Cd₂PbSTe₂ (P3m1) by r²SCAN -> unit-cell volume 208.7 Å³, number of atoms in the cell 6
S₂SnTa (P6₃/mmc) by PET-OMat-S (machine-learned potential) -> volume of the unit cell 171.6 Å³, number of formula units Z 2
Ag₂GeLa₆S₁₄Si (P3) by r²SCAN -> cell volume 557.0 Å³, number of atoms in the cell 24
Au₂InSn₃ (P6̄m2) by HSE (remark: doubtful: it relaxed to a cell whose proportions differ from the given one's by over 8%) -> volume of the conventional unit cell 145.1 Å³, number of atoms in the cell 6
Ag3AsS3 (R3c) by SevenNet-0 (machine-learned potential) (remark: doubtful: it relaxed to a cell whose proportions differ from the given one's by over 8%) -> conventional cell volume (hexagonal axes) 968.5 Å³, number of formula units Z 6
HfSe₆SnZr (P3m1) by MACE-MPA-0 (machine-learned potential) (remark: doubtful: it relaxed to a cell whose proportions differ from the given one's by over 8%) -> unit cell volume (Z = 1) 230.4 Å³
GeHf₃O₈ (Cmmm) by MACE-MPA-0 (machine-learned potential) -> cell volume V 252.0 Å³, number of formula units Z 2
Ga7N3As3Sb (Imm2) by GGA-PBEsol -> unit cell volume (28 atoms) 500.0 Å³